Calculated properties

crystal  space group  system  method  energy difference ΔE with respect to the unstrained lattice [meV/atom]  average in-plane stress (tensile positive) [GPa]
Hf3InO  Cmcm  under biaxial strain of -1.5% in the (001) plane  MACE-MPA-0 (machine-learned potential)  5.295  -3.270
body-centered cubic Ta  -  under biaxial strain of -1.5% in the (111) plane  EAM (force field)  7.969  -4.720